DFT results

According to GGA-PBEsol, K₅AuO₂S (space group P4/mmm, #123) (remark: doubtful) has a reciprocal of the direction-averaged inverse hole effective mass of 2.143 m0.
According to HLE17, ordered MgSe₀.₅S₀.₅ (space group Pmc2₁, #26) has a reciprocal of the direction-averaged inverse hole effective mass of 1.224 m0 and a median optical transition energy of 7.767 eV.
According to r²SCAN+D3(BJ), C22H12Se4 (space group P-1) (on the lattice of C22H12S4) has a reciprocal of the direction-averaged inverse hole effective mass of 1.896 m0.
According to rMGGAC, C₇H₈N₄S (space group P2₁, #4) has a reciprocal of the direction-averaged inverse hole effective mass of 3.702 m0.
According to N12, Sr₃AsCl₃ (space group Pm3̄m, #221) has a reciprocal of the direction-averaged inverse hole effective mass of 0.392 m0, an arithmetic mean of the Voigt and Reuss shear moduli of 22.06 GPa, an E_Hill of 54.22 GPa, an elastic stiffness c11 of 79.45 GPa and an elastic stiffness c12 of 10.24 GPa.
According to rVV10, rocksalt CaO has a reciprocal of the direction-averaged inverse hole effective mass of 0.847 m0.
At the PBEsol+D3(BJ) level, InGaAl4P2Sb4 (space group Cm) shows a reciprocal of the direction-averaged inverse hole effective mass of 0.156 m0.
According to r2SCAN meta-GGA, Al₃InSnO₈ (space group Cm, #8) (remark: doubtful) has a reciprocal of the direction-averaged inverse hole effective mass of 3.851 m0.
At the r2SCAN meta-GGA level, wurtz-stannite Cu₂CdSiSe₄ shows a reciprocal of the direction-averaged inverse hole effective mass of 0.381 m0 and a median optical transition energy of 4.829 eV.
At the r²SCAN+D3(BJ) level, ScCuSSe (space group C2/m) shows a reciprocal of the direction-averaged inverse hole effective mass of 0.357 m0.